* Ce2SnO6 in P-3m1: BLYP+U cell volume (9 atoms) 122.3 Å³, volume per atom 13.59 Å³
* monoclinic CsInTe2 in C2: SOGGA conventional cell volume (Z = 4) 778.7 Å³, volume per atom 48.67 Å³
* Sr2SbNbO6 in P4/mmm: PET-OMat-S (machine-learned potential) unit cell volume (10 atoms) 146.6 Å³
* tetragonal K2TaNbO6 in P4/mmm: DFT (LDA) volume of the unit cell 123.5 Å³, number of formula units Z 1
* tetragonal LaB2C2 in P4/mbm: MACE-MPA-0 (machine-learned potential) conventional cell volume 114.5 Å³, number of atoms in the cell 10
* tetragonal InGa3P4 in P-4m2: GFN1-xTB (tight binding) cell volume V 185.3 Å³, number of formula units Z 1
* monoclinic RbBi2NbSe6 in C2/m: DFT-PBEsol unit cell volume (Z = 4) 1186 Å³
* monoclinic Pb2Sb2Si2O9 in P21/c: DFT-r2SCAN volume of the conventional unit cell (Z = 4) 1066 Å³, volume per atom 17.77 Å³
* monoclinic Hf2ZrTaB4 in Pm: DFT-r2SCAN unit cell volume 100.6 Å³, number of formula units Z 1, volume per atom 12.58 Å³
* hexagonal TaNbN2 in P-6m2: DFT-PBE unit-cell volume 42.96 Å³, number of formula units Z 1
* MnFePd in P3m1: DFT (LDA) unit cell volume 34.31 Å³, number of formula units Z 1, volume per atom 11.44 Å³
* MoMn3AlAs4 in Pmn21: r2SCAN+rVV10 volume of the conventional unit cell (Z = 8) 1259 Å³, volume per atom 17.49 Å³
* GaGe2Bi in I-42d: r2SCAN+rVV10 unit cell volume (16 atoms) 434.4 Å³
* Ba2AlO3Br in P4/nmm: DFT-PBEsol unit cell volume (14 atoms) 252.3 Å³
* LaScGeO5 in C2/c: DFT-r2SCAN conventional cell volume (Z = 4) 432.3 Å³
* trigonal Ta4WN4Cl4 in P3m1: rev-vdW-DF2 cell volume V (Z = 1) 224.8 Å³